Task: estimate the r²SCAN, harmonic result for HfLuN2 (R-3m).
Answer: lowest zone-centre optical mode frequency calculated with r2SCAN (negative if imaginary) 119 cm^-1, ω_max(Γ) (r2SCAN, no LO-TO splitting) 574 cm^-1, softest cell-doubling zone-boundary phonon in r2SCAN (imaginary frequencies given as negative) 91 cm^-1, largest-magnitude imaginary frequency in the r2SCAN phonon spectrum (shown as negative, 0 if none) 0 cm^-1, maximum phonon wavenumber at the r2SCAN level 574 cm^-1 and r²SCAN mean phonon frequency 319 cm^-1

Task: estimate the r²SCAN+rVV10, harmonic result for strontium hydroxychloride (Sr(OH)Cl) (P6_3mc).
Answer: lowest zone-centre optical mode frequency calculated with r2SCAN (negative if imaginary) 50 cm^-1, ω_max(Γ) (r2SCAN, no LO-TO splitting) 3760 cm^-1, softest cell-doubling zone-boundary phonon in r2SCAN (imaginary frequencies given as negative) 34 cm^-1, largest-magnitude imaginary frequency in the r2SCAN phonon spectrum (shown as negative, 0 if none) 0 cm^-1, maximum phonon wavenumber at the r2SCAN level 3760 cm^-1 and r²SCAN mean phonon frequency 557 cm^-1